- ordered Nb$_{7}$W$_{0.5}$Mo$_{0.5}$ (space group #65): r²SCAN shortest Nb–Mo distance 2.77 Å, shortest Nb–W distance 2.77 Å, closest Nb–Nb contact distance 2.84 Å